r²SCAN gives spinel MgSc₂Te₄ a thermal expansion contribution to the band gap temperature coefficient at 300 K of 0.04 meV/K, a lattice expansion contribution to the zero-point renormalization of the band gap of 7 meV and a band gap shift at 300 K due to zero-point and thermal lattice expansion of 15 meV.